First-principles data

(010) Sr₄FeSbO₈ surface [Cmmm], top layer 2 O, then 2 Sr
functional: r²SCAN+U
E_surf: 0.81 J/m²